Calculated properties

We ran r2SCAN on HfZrPd2 [Pmmm] (remark: doubtful) and found that its free-carrier plasma energy averaged over all directions is 5.363 eV.